First-principles data

Compound & Space group & Method & Result \\
\hline
Cd1 F4 Na2 & Fd$\bar{3}$m, no. 227 & r²SCAN+rVV10 & unit cell volume 799.7 Å³; number of formula units Z 8 \\
PbBi6Te10 & R-3m & PET-MAD-S 1.6+D3(BJ) (machine-learned potential) & unit cell volume (hexagonal axes, Z = 3) 1780 Å³ \\